Simulation summary

Q: What does r2SCAN meta-GGA give for ScMg₅Pd₄ (P4/mmm)?
A: The logarithmic volume derivative of the magnetic moment is 0.54 and the modulus of hydrostatic compression is 82.4 GPa.

Q: What does r2SCAN meta-GGA give for YSc₂ZnC (P4/mmm)?
A: The logarithmic volume derivative of the magnetic moment is -2.28 and the modulus of hydrostatic compression is 90.0 GPa.

Task: estimate the r2SCAN meta-GGA result for MnAuGa (P6̄m2).
Answer: logarithmic volume derivative of the magnetic moment 0.40 and modulus of hydrostatic compression 97.4 GPa

Q: What does r2SCAN meta-GGA give for Ti2ZnO (Cmcm)?
A: The logarithmic volume derivative of the magnetic moment is 3.73 and the modulus of hydrostatic compression is 156 GPa.

Task: estimate the r2SCAN meta-GGA result for Fe₂CoAl (Pmmm).
Answer: logarithmic volume derivative of the magnetic moment 0.76 and modulus of hydrostatic compression 162 GPa

Q: What does r2SCAN meta-GGA give for Sc₅RhIn₄ (P4/mmm)?
A: The logarithmic volume derivative of the magnetic moment is 0.56 and the modulus of hydrostatic compression is 79.6 GPa.

Task: estimate the r2SCAN meta-GGA result for Sr5Si2As (I4/mcm).
Answer: logarithmic volume derivative of the magnetic moment -0.17 and modulus of hydrostatic compression 35.6 GPa

Q: What does r2SCAN meta-GGA give for Sc₇Au₂S₂ (Imm2)?
A: The logarithmic volume derivative of the magnetic moment is -0.20 and the modulus of hydrostatic compression is 88.6 GPa.

Q: What does r2SCAN meta-GGA give for Nd₄Mg₃Co₂ (P2/m) (remark: 4f moments left out)?
A: The logarithmic volume derivative of the magnetic moment is 1.08 and the modulus of hydrostatic compression is 40.4 GPa.

Q: What does r2SCAN meta-GGA give for Hf₂Ti₃Bi₂ (C2/m)?
A: The logarithmic volume derivative of the magnetic moment is 1.63 and the modulus of hydrostatic compression is 95.4 GPa.

Task: estimate the r2SCAN meta-GGA result for Ba6Pt2Zn (P-31m).
Answer: logarithmic volume derivative of the magnetic moment 0.54 and modulus of hydrostatic compression 17.8 GPa

Task: estimate the r2SCAN meta-GGA result for CoRhGe (P4/nmm).
Answer: logarithmic volume derivative of the magnetic moment 0.48 and modulus of hydrostatic compression 196 GPa

Task: estimate the r2SCAN meta-GGA result for V₃CrMn (Cmcm).
Answer: logarithmic volume derivative of the magnetic moment 5.86

Task: estimate the r2SCAN meta-GGA result for RhPd₂Cu₅ (I4/mmm).
Answer: logarithmic volume derivative of the magnetic moment 5.54 and modulus of hydrostatic compression 178 GPa

Task: estimate the r2SCAN meta-GGA result for ZrCrB₄ (Cmmm).
Answer: logarithmic volume derivative of the magnetic moment 2.75 and modulus of hydrostatic compression 245 GPa

Task: estimate the r2SCAN+rVV10 result for Ba4ZnGa (P4/mmm).
Answer: logarithmic volume derivative of the magnetic moment 1.62 and modulus of hydrostatic compression 15.5 GPa